{"formula": "YPd4Ge", "sg": "Pmma", "xc": "r²SCAN", "reflectivity at 450 nm [%]": 57, "reflectivity at 550 nm [%]": 56, "reflectivity at 633 nm [%]": 59, "reflectivity at 650 nm [%]": 59}